EAM (force field) run on Ta2MoPd9 (P4/mmm), +3.6% biaxial strain in the (001) plane, other dimensions held finished: strain energy per atom = 33.91 meV atom⁻¹, avg. in-plane stress (+ = tension) = 8.476 GPa